{"compound": "stannite ZnCu2SiS4", "space_group": "I-42m", "method": "DFT (r2SCAN)", "Cv (T = 50 K) [J/(mol K)]": 45.6, "Cv (T = 100 K) [J/(mol K)]": 96.0, "Cv (T = 200 K) [J/(mol K)]": 152.8, "Cv (T = 298 K) [J/(mol K)]": 174.4, "Cv (T = 600 K) [J/(mol K)]": 192.8, "Cv (T = 1000 K) [J/(mol K)]": 196.8}
{"compound": "SnCaSe3", "space_group": "R-3", "method": "r²SCAN+rVV10", "Cv (T = 50 K) [J/(mol K)]": 46.5, "Cv (T = 100 K) [J/(mol K)]": 88.5, "Cv (T = 200 K) [J/(mol K)]": 113.5, "Cv (T = 298 K) [J/(mol K)]": 119.5, "Cv (T = 600 K) [J/(mol K)]": 123.5, "Cv (T = 1000 K) [J/(mol K)]": 124.0}
{"compound": "MgSiO3", "space_group": "Pbca", "method": "DFT (r2SCAN)", "Cv (T = 50 K) [J/(mol K)]": 5.0, "Cv (T = 100 K) [J/(mol K)]": 23.0, "Cv (T = 200 K) [J/(mol K)]": 58.5, "Cv (T = 298 K) [J/(mol K)]": 80.0, "Cv (T = 600 K) [J/(mol K)]": 108.5, "Cv (T = 1000 K) [J/(mol K)]": 118.0, "experiment": "heat capacity = 81.84 J/(mol K) (enstatite, 298 K)"}
{"compound": "Ca4Bi2O9", "space_group": "P-3c1", "method": "DFT (r2SCAN)", "Cv (T = 50 K) [J/(mol K)]": 44, "Cv (T = 100 K) [J/(mol K)]": 126, "Cv (T = 200 K) [J/(mol K)]": 248, "Cv (T = 298 K) [J/(mol K)]": 303, "Cv (T = 600 K) [J/(mol K)]": 354, "Cv (T = 1000 K) [J/(mol K)]": 366}
{"compound": "Ho2Te4O11", "space_group": "C2/c", "method": "DFT (r2SCAN)", "Cv (T = 50 K) [J/(mol K)]": 71, "Cv (T = 100 K) [J/(mol K)]": 165, "Cv (T = 200 K) [J/(mol K)]": 277, "Cv (T = 298 K) [J/(mol K)]": 333, "Cv (T = 600 K) [J/(mol K)]": 394, "Cv (T = 1000 K) [J/(mol K)]": 413}
{"compound": "ordered Mg0.2Zn0.8S", "space_group": "P3m1", "method": "DFT (r2SCAN)", "Cv (T = 50 K) [J/(mol K)]": 11.2, "Cv (T = 100 K) [J/(mol K)]": 24.8, "Cv (T = 200 K) [J/(mol K)]": 39.6, "Cv (T = 298 K) [J/(mol K)]": 44.8, "Cv (T = 600 K) [J/(mol K)]": 48.6, "Cv (T = 1000 K) [J/(mol K)]": 49.4}
{"compound": "CuCaP2O7", "space_group": "P2_1/c", "method": "DFT (r2SCAN)", "Cv (T = 50 K) [J/(mol K)]": 25, "Cv (T = 100 K) [J/(mol K)]": 75, "Cv (T = 200 K) [J/(mol K)]": 141, "Cv (T = 298 K) [J/(mol K)]": 180, "Cv (T = 600 K) [J/(mol K)]": 238, "Cv (T = 1000 K) [J/(mol K)]": 260}
{"compound": "SrMg2(AsO4)2", "space_group": "P-1", "method": "DFT (r2SCAN)", "Cv (T = 50 K) [J/(mol K)]": 36, "Cv (T = 100 K) [J/(mol K)]": 99, "Cv (T = 200 K) [J/(mol K)]": 187, "Cv (T = 298 K) [J/(mol K)]": 235, "Cv (T = 600 K) [J/(mol K)]": 294, "Cv (T = 1000 K) [J/(mol K)]": 312}
{"compound": "MgSnP2O8", "space_group": "C2/m", "method": "DFT (r2SCAN)", "Cv (T = 50 K) [J/(mol K)]": 19, "Cv (T = 100 K) [J/(mol K)]": 68, "Cv (T = 200 K) [J/(mol K)]": 145, "Cv (T = 298 K) [J/(mol K)]": 192, "Cv (T = 600 K) [J/(mol K)]": 258, "Cv (T = 1000 K) [J/(mol K)]": 282}
{"compound": "defect chalcopyrite Ga2CoS4", "method": "DFT (r2SCAN)", "Cv (T = 50 K) [J/(mol K)]": 35.7, "Cv (T = 100 K) [J/(mol K)]": 82.6, "Cv (T = 200 K) [J/(mol K)]": 135.8, "Cv (T = 298 K) [J/(mol K)]": 154.7, "Cv (T = 600 K) [J/(mol K)]": 169.4, "Cv (T = 1000 K) [J/(mol K)]": 172.9}
{"compound": "MgTi2O4", "space_group": "Imma", "method": "r²SCAN+U", "Cv (T = 50 K) [J/(mol K)]": 9.8, "Cv (T = 100 K) [J/(mol K)]": 41.3, "Cv (T = 200 K) [J/(mol K)]": 100.8, "Cv (T = 298 K) [J/(mol K)]": 132.3, "Cv (T = 600 K) [J/(mol K)]": 161.7, "Cv (T = 1000 K) [J/(mol K)]": 170.1}
{"compound": "Al3Na4Ge3O12Br sodalite", "method": "DFT (r2SCAN)", "Cv (T = 50 K) [J/(mol K)]": 83, "Cv (T = 100 K) [J/(mol K)]": 198, "Cv (T = 200 K) [J/(mol K)]": 340, "Cv (T = 298 K) [J/(mol K)]": 419, "Cv (T = 600 K) [J/(mol K)]": 520, "Cv (T = 1000 K) [J/(mol K)]": 552}
{"compound": "SmNbO4", "space_group": "C2/c", "method": "DFT (r2SCAN)", "Cv (T = 50 K) [J/(mol K)]": 18.6, "Cv (T = 100 K) [J/(mol K)]": 50.4, "Cv (T = 200 K) [J/(mol K)]": 91.8, "Cv (T = 298 K) [J/(mol K)]": 114.6, "Cv (T = 600 K) [J/(mol K)]": 138.6, "Cv (T = 1000 K) [J/(mol K)]": 145.2}
{"compound": "AlCo2Si2", "space_group": "P-3m1", "method": "DFT (r2SCAN)", "Cv (T = 50 K) [J/(mol K)]": 8.5, "Cv (T = 100 K) [J/(mol K)]": 42.5, "Cv (T = 200 K) [J/(mol K)]": 88.0, "Cv (T = 298 K) [J/(mol K)]": 105.5, "Cv (T = 600 K) [J/(mol K)]": 119.5, "Cv (T = 1000 K) [J/(mol K)]": 123.0}
{"compound": "LiGeNbO5", "space_group": "Pnma", "method": "DFT (r2SCAN)", "Cv (T = 50 K) [J/(mol K)]": 20.8, "Cv (T = 100 K) [J/(mol K)]": 60.8, "Cv (T = 200 K) [J/(mol K)]": 116.0, "Cv (T = 298 K) [J/(mol K)]": 146.4, "Cv (T = 600 K) [J/(mol K)]": 181.6, "Cv (T = 1000 K) [J/(mol K)]": 192.8}
{"compound": "Ga2Zn3Se6", "space_group": "R3", "method": "DFT (r2SCAN)", "Cv (T = 50 K) [J/(mol K)]": 92, "Cv (T = 100 K) [J/(mol K)]": 182, "Cv (T = 200 K) [J/(mol K)]": 243, "Cv (T = 298 K) [J/(mol K)]": 260, "Cv (T = 600 K) [J/(mol K)]": 271, "Cv (T = 1000 K) [J/(mol K)]": 273}